First-principles data

Within r2SCAN, Ag2InAsS4 (space group P1, No. 1) is found to have a mean longitudinal polar phonon of 24 meV.

BaAs (space group P-62m, No. 189) was studied in r²SCAN+rVV10 and r²SCAN, where its mean longitudinal polar phonon equals 19 meV.

Sr2ZnN2 (space group I4/mmm, No. 139) was studied in r2SCAN, where its mean longitudinal polar phonon equals 46 meV.

KCd(NO2)3 (space group R3, No. 146) was studied in r2SCAN, where its mean longitudinal polar phonon equals 26 meV.

TiRuTe (space group F-43m) was studied in r2SCAN, where its mean longitudinal polar phonon equals 37 meV.

Within r2SCAN, LiSbS2 (space group R-3, No. 148) is found to have a mean longitudinal polar phonon of 34 meV.

Within r2SCAN, CdGaAsS (space group R3m, No. 160) is found to have a mean longitudinal polar phonon of 35 meV.

Within r²SCAN+rVV10 and r²SCAN, InI (indium(I) iodide) (space group Cmcm, No. 63) is found to have a mean longitudinal polar phonon of 13 meV.

MgTiRhGa (space group F-43m, No. 216) was studied in r2SCAN, where its mean longitudinal polar phonon equals 29 meV.

Ba2BiInSe5 (space group Cmc21, No. 36) was studied in r²SCAN+rVV10 and r²SCAN, where its mean longitudinal polar phonon equals 18 meV.